zinc blende AsB was studied in Meep, on r2SCAN with the gap of HSE06, where its wire-grid polarizer extinction ratio at 193 nm equals 31.9 dB and its WGP transmission T (λ = 193 nm) equals 41 %. AlGeSe (No. 166) (at T = 600 K) was studied in r2SCAN+rVV10, where its κ_L along a equals 15 W/m·K, its lattice thermal conductivity along the b axis equals 15 W/m·K and its κ_L,c equals 1.2 W/m·K. Within PBEsol, Si2Sn3 (No. 166) (at 1 gigapascals) is found to have a theoretical VBM–CBM gap of 0.0 eV. NaMg2GaO4 (I-42m) was studied in HSE06+BSE, where its ground-state direct-exciton binding energy equals 0.687 eV, its excitation energy of the lowest-lying bright excitonic state equals 4.190 eV and its n_BSE(589 nm) equals 1.796. Within r2SCAN, C3Lu4 (No. 220) is found to have an E_f of -0.5 eV per atom. Sc4RhPd2 (R-3m) was studied in r2SCAN, where its CIELAB lightness L* equals 74, its CIELAB a* (+ red, − green) equals -1, its b* (CIELAB color) equals 16 and its CIE 1976 a,b chroma equals 16. Within r2SCAN, SrRh12Si6 (R-3m) is found to have a V/N of 15 Å³ per atom. Within HSE06, Si on Hf's site next to Ti on Hf's site in HfO2 (Pca21) is found to have a trap level E_t − E_v (+1/0) of 0.86 eV, a trap depth E_c − E_t (+1/0) of 5.22 eV, a trap level E_t − E_v (0/-1) of 3.90 eV, a trap depth E_c − E_t (0/-1) of 2.19 eV, a trap level E_t − E_v (-1/-2) of 5.14 eV and a trap depth E_c − E_t (-1/-2) of 0.95 eV. BaNi7Sn12 (No. 204) was studied in r2SCAN, where its compression modulus equals 79 GPa. Within r2SCAN, ThRu3B2 (P6/mmm) is found to have a mean Th Bader volume of 19.2 Å³, a mean Ru Bader volume of 15.2 Å³ and a mean B Bader volume of 8.1 Å³. Within r2SCAN, Hf3N4Ti (No. 166) is found to have an rms vibrational amplitude of hafnium along a single axis at T = 298 K of 0.052 Å, an rms vibrational amplitude of titanium along a single axis at T = 298 K of 0.065 Å and an rms vibrational amplitude of nitrogen along a single axis at T = 298 K of 0.060 Å. Within r2SCAN+U, O9S3V (No. 9) is found to have a F_vib including zero-point energy at 50 K of 91 meV per atom, a F_vib including zero-point energy at 100 K of 89 meV per atom, a F_vib including zero-point energy at 200 K of 78 meV per atom, a F_vib including zero-point energy at 298 K of 61 meV per atom, a F_vib including zero-point energy at 600 K of -22 meV per atom and a F_vib including zero-point energy at 1000 K of -184 meV per atom. AuGdPdSi2 (No. 119) was studied in r2SCAN, where its average Bader charge of Gd equals 1.65 e, its average Bader charge of Pd equals -0.69 e, its average Bader charge of Au equals -1.04 e and its average Bader charge of Si equals 0.04 e. AuLiLu2O2Te2 (No. 115) was studied in r2SCAN, where its ρ equals 9.138 g/cm³, its mean distance to the closest neighbouring atom equals 2.518 Å, its lattice constant a equals 3.963 Å, its c-axis length equals 9.729 Å and its mean distance between the lutetium site and the 4 closest atoms equals 2.229 Å. (NH4)2Zn(H2P2O7)2·2H2O (P-1) was studied in r2SCAN+rVV10, where its elastic constant C24 equals 2.1 GPa, its elastic constant C25 equals 7.1 GPa, its elastic constant C26 equals 1.7 GPa, its elastic constant C34 equals 4.5 GPa, its elastic constant C35 equals 9.1 GPa and its elastic constant C36 equals 2.9 GPa. AgSn3Zr5 (No. 193) was studied in r2SCAN (remark: without LO-TO splitting), where its maximum zone-center phonon frequency (no LO-TO splitting) equals 237 cm-1.